Simulation summary

formula & space group & functional & result \\
\hline
orthorhombic Cs(HF)(H$_{2}$PO$_{4}$) & Pbca & DFT (r2SCAN) & m$_{e}$*[010] 0.51 mₑ; effective mass of electrons along the crystallographic c axis 0.51 mₑ; electron effective mass m$_{e}$* along the a direction 0.52 mₑ \\
monoclinic Rb$_{2}$CaThO$_{4}$ & P2/m & DFT (r2SCAN) & electron m* at 3° relative to [101] 0.54 mₑ; m$_{e}$*[010] 0.57 mₑ; electron m* at 3° relative to [10$\bar{1}$] 1.3 mₑ \\
trigonal NaNpTiO$_{6}$ & P$\bar{3}$1c & DFT (r2SCAN) & electron effective mass in the ab plane 36 mₑ \\
K2CdGeBr6 & R3 & r2SCAN+rVV10 & electron effective mass in the ab plane 0.38 mₑ; effective mass of electrons along the crystallographic c axis 0.37 mₑ \\
rhombohedral BiFe$_{2}$InO$_{6}$ & R3 & r2SCAN+U & electron effective mass in the ab plane 1.4 mₑ; effective mass of electrons along the crystallographic c axis 14 mₑ \\
monoclinic C$_{7}$H$_{8}$O$_{2}$S$_{2}$ & P2$_{1}$/c & r2SCAN+rVV10 & m$_{e}$*[010] 1.7 mₑ; electron effective mass m$_{e}$* along the a direction 6.4 mₑ \\
monoclinic CH$_{9}$Cl$_{2}$N$_{5}$ & P2$_{1}$/c & r2SCAN+rVV10 & electron m* at 9° relative to the a–b plane normal 3.0 mₑ; effective electron mass at 9° to the a direction 4.0 mₑ \\
rhombohedral CaBiIn$_{2}$O$_{6}$ & R3 & DFT (r2SCAN) & electron effective mass in the ab plane 0.62 mₑ; effective mass of electrons along the crystallographic c axis 0.83 mₑ \\
monoclinic PmYCl$_{3}$ & C2/m & r2SCAN+rVV10 & m$_{e}$*[010] 0.98 mₑ; electron m* at 7° relative to the c axis 1.6 mₑ; electron effective mass at 7° from the normal to the bc plane 9.6 mₑ \\
orthorhombic Li$_{4}$Ba$_{3}$P$_{4}$ & Immm & DFT (r2SCAN) & m$_{e}$*[010] 0.26 mₑ; electron effective mass m$_{e}$* along the a direction 0.59 mₑ \\
tetragonal Li$_{2}$CdHfF$_{8}$ & I$\bar{4}$ & DFT (r2SCAN) & electron effective mass in the ab plane 0.74 mₑ; effective mass of electrons along the crystallographic c axis 0.80 mₑ \\
rhombohedral AgHgTeI & R3m & r2SCAN+rVV10 & electron effective mass in the ab plane 0.035 mₑ; effective mass of electrons along the crystallographic c axis 0.13 mₑ \\
triclinic C$_{10}$H$_{18}$CaO$_{5}$ & P$\bar{1}$ & r2SCAN+rVV10 & electron effective mass m$_{e}$* (3° off the b-axis) 5.7 mₑ; electron effective mass at 8° from the normal to the bc plane 28 mₑ \\
monoclinic Ag$_{3}$OsF$_{8}$ & P2 & r2SCAN+rVV10 & m$_{e}$*[010] 15 mₑ \\
orthorhombic Mg$_{14}$ZnMnO$_{16}$ & Pmmm & r2SCAN+U & electron effective mass m$_{e}$* along the a direction 0.37 mₑ; m$_{e}$*[010] 0.37 mₑ; effective mass of electrons along the crystallographic c axis 0.39 mₑ \\
tetragonal LuVO$_{4}$ & P4/nbm & DFT (r2SCAN) & electron effective mass in the ab plane 2.2 mₑ; effective mass of electrons along the crystallographic c axis 1.3 mₑ \\